| crystal | space group | method | remark | result |
|---|---|---|---|---|
| amorphous silicon phosphorus yttrium oxide (Si0.63P0.25Y0.12O2.065) | - | r2SCAN | a learned potential made the glass | DC dielectric constant 4.972 |
| triclinic Sr4Hf3SnO12 | P-1 | r2SCAN | - | energy separation between the two highest valence bands 0.00 eV |
| orthorhombic Rb3Ti2Br9 | Cmc21 | r2SCAN+U+rVV10 | has imaginary modes | highest lattice vibrational frequency 305 cm^-1; ω_LO,max at Γ 303 cm^-1 |
| TmSc2In3Se6 | C2/m | r2SCAN+rVV10 | 4f levels left out | calculated band gap E_g 0.44 eV |